KHgCrF₆ (P3̄1c) by r²SCAN+U → ⟨V_Bader⟩(K) 20.7 Å^3, ⟨V_Bader⟩(Hg) 19.8 Å^3, ⟨V_Bader⟩(Cr) 7.5 Å^3, ⟨V_Bader⟩(F) 16.4 Å^3
TiTa₅Ru₆ (Immm) by DFT-r2SCAN → ⟨V_Bader⟩(Ti) 8.9 Å^3, ⟨V_Bader⟩(Ta) 13.6 Å^3, ⟨V_Bader⟩(Ru) 18.2 Å^3
Ac₂FeN₃ (Immm) by DFT-r2SCAN → ⟨V_Bader⟩(Fe) 12.1 Å^3, ⟨V_Bader⟩(Ac) 21.8 Å^3, ⟨V_Bader⟩(N) 14.3 Å^3
Ba₂La₃Se₆ (C2/m) by r²SCAN+rVV10 → ⟨V_Bader⟩(Ba) 28.7 Å^3, ⟨V_Bader⟩(La) 22.8 Å^3, ⟨V_Bader⟩(Se) 40.6 Å^3
Ti6TaFe5 (Immm) by DFT-r2SCAN → ⟨V_Bader⟩(Ti) 10.5 Å^3, ⟨V_Bader⟩(Ta) 20.6 Å^3, ⟨V_Bader⟩(Fe) 17.4 Å^3
MnAu2Zn5 (I4/mmm) by DFT-r2SCAN → ⟨V_Bader⟩(Mn) 13.0 Å^3, ⟨V_Bader⟩(Au) 19.4 Å^3, ⟨V_Bader⟩(Zn) 13.5 Å^3
ScTi2Pd2In3 (Amm2) by DFT-r2SCAN → ⟨V_Bader⟩(Sc) 11.1 Å^3, ⟨V_Bader⟩(Ti) 11.8 Å^3, ⟨V_Bader⟩(Pd) 22.3 Å^3, ⟨V_Bader⟩(In) 23.7 Å^3
AlSe (P6₃/mmc) by r²SCAN+rVV10 → ⟨V_Bader⟩(Al) 9.5 Å^3, ⟨V_Bader⟩(Se) 37.3 Å^3
Mg₂ZrPd (Cmcm) by DFT-r2SCAN → ⟨V_Bader⟩(Mg) 7.6 Å^3, ⟨V_Bader⟩(Zr) 22.6 Å^3, ⟨V_Bader⟩(Pd) 38.1 Å^3
RbFeSi₃O₈ feldspar (P1̄) by r²SCAN+U → ⟨V_Bader⟩(Rb) 26.8 Å^3, ⟨V_Bader⟩(Fe) 9.8 Å^3, ⟨V_Bader⟩(Si) 2.8 Å^3, ⟨V_Bader⟩(O) 18.5 Å^3
Nb₂RuAu (I4/mmm) by DFT-r2SCAN → ⟨V_Bader⟩(Nb) 13.9 Å^3, ⟨V_Bader⟩(Ru) 17.8 Å^3, ⟨V_Bader⟩(Au) 19.8 Å^3
Rh₄SiP (R3̄m) by DFT-r2SCAN → ⟨V_Bader⟩(Rh) 16.1 Å^3, ⟨V_Bader⟩(Si) 9.0 Å^3, ⟨V_Bader⟩(P) 11.5 Å^3
FeNiP₄ (P2/m) by DFT-r2SCAN → ⟨V_Bader⟩(Fe) 9.6 Å^3, ⟨V_Bader⟩(Ni) 10.2 Å^3, ⟨V_Bader⟩(P) 14.9 Å^3
Ca₂NiAl₃ (R3̄m) by DFT-r2SCAN → ⟨V_Bader⟩(Ca) 13.9 Å^3, ⟨V_Bader⟩(Ni) 23.2 Å^3, ⟨V_Bader⟩(Al) 21.7 Å^3
V₂FeSi (Ama2) by DFT-r2SCAN → ⟨V_Bader⟩(V) 10.2 Å^3, ⟨V_Bader⟩(Fe) 12.4 Å^3, ⟨V_Bader⟩(Si) 15.5 Å^3
La2Pt4Ga3Sb (P-4m2) by DFT-r2SCAN → ⟨V_Bader⟩(La) 21.5 Å^3, ⟨V_Bader⟩(Pt) 24.4 Å^3, ⟨V_Bader⟩(Ga) 14.2 Å^3, ⟨V_Bader⟩(Sb) 20.5 Å^3